zincblende magnesium selenide by PBEsol, with HSE06's band energies -> hole transport relaxation time τ_h 13 fs, full-matrix-element hole mobility along the axis where it is largest 17 cm² V⁻¹ s⁻¹, magnitude of the Seebeck coefficient at a hole concentration of 10¹⁸ cm⁻³ in that model 540 μV K⁻¹, HSE06 valence-band density-of-states mass 2.11 m0, electron weighted mobility μ_w (mobility × DOS mass^(3/2)) 31 cm² V⁻¹ s⁻¹, p-type weighted mobility μ_p(m_d*/m_0)^(3/2) 52 cm² V⁻¹ s⁻¹